Simulation summary

crystal, space group, method, result
HfNbN2, I41/amd, PET-OMAD-S (machine-learned potential), volume of the unit cell (16 atoms) 174.8 Å³; volume per atom 10.92 Å³
NbW₃S₇Se, Pm, PBE+D3(BJ), conventional cell volume 214.8 Å³; number of formula units Z 1
Al₃BN₂P₂, P4̄m2, r²SCAN, unit cell volume 103.0 Å³; number of atoms in the cell 8
La₆P₄SeS, C2/m, BEEF-vdW, cell volume (24 atoms) 664.7 Å³